First-principles data

| Crystal | Space group | Functional | Result |
|---|---|---|---|
| rhombohedral In5AsSb4 | R-3m | r2SCAN meta-GGA | cell volume V (hexagonal axes) 814.8 Å³; number of formula units Z 3 |
| Ba8PdAu2 | C2/m | r2SCAN meta-GGA | cell volume V 1080 Å³; number of atoms in the cell 22 |
| double perovskite Ba2NiMoO6 | Fm-3m | r2SCAN+U+rVV10 | unit-cell volume 519.2 Å³; number of atoms in the cell 40 |
| zincblende niobium nitride | - | DFT (PBE) | volume of the conventional unit cell (8 atoms) 108.0 Å³ |